First-principles data

Crystal & Symmetry & System & Theory & Remark & Result & expt. \\
\hline
ZnAu$_{3}$Sr$_{2}$ & Pmm2, No. 25 & - & r2SCAN+rVV10 & - & D$_{calc}$ 9.30 g/cm^3; decomposition energy (negative if stable) 2 meV/atom; energy of cohesion 3.52 eV per atom; density of states at the Fermi level 0.45 per eV per atom & - \\
MoBa$_{2}$O$_{5}$ & Pnma, No. 62 & - & r2SCAN+rVV10 & - & bulk modulus K 94 GPa & - \\
Ag & Fm-3m & - & PBEsol+SOC & doubtful & DOS within ~0.2 eV of E$_{F}$ 0.270 states/eV per atom & - \\
GaIn$_{2}$AsSb$_{2}$ & I$\bar{4}$m2, No. 119 & - & DFT-LDA & - & heat of formation -0.14 eV per atom & - \\
face-centered cubic palladium & - & (001) in-plane biaxial strain of -2% & r2SCAN meta-GGA & - & basal-plane resistivity due to electron-phonon scattering at 300 K 9.825 μΩ·cm; phonon-limited electrical resistivity ρ$_{c}$ at 300 K 9.489 μΩ·cm; λ 0.421; electron mean free path (EMFP) at 300 K 7.223 nm & unstrained Pd (fcc, Fm-3m): resistivity 10.8 μΩ cm (273 K), resistivity 10.2 μΩ cm (298 K) \\
Mg$_{3}$SbI$_{3}$ & Pm$\bar{3}$m, No. 221 & - & r2SCAN+rVV10 & - & effective hole mass m$_{h}$* along the direction of largest mass 0.58 m_0; splitting between the top two valence bands at the VBM 0.00 eV; minimum CB to CB+1 separation ΔE$_{min}$ around the CBM 0.00 eV; closest approach in energy of the top valence band to the next lower band around the VBM 0.00 eV; m*$_{max}$ (electrons and holes, all directions) 0.58 m_0; larger of the electron and hole density-of-states effective masses 1.24 m_0 & - \\
iron tetrafluoride (FeF$_{4}$) & I4/mmm, No. 139 & - & r2SCAN+U & - & heat of formation -2.06 eV per atom & - \\
CuAl & P6$_{3}$/mmc, No. 194 & - & DFT (PBE) & - & calculated band gap 0.00 eV & CuAl (C2/m): band gap 0 eV (metallic, no gap) \\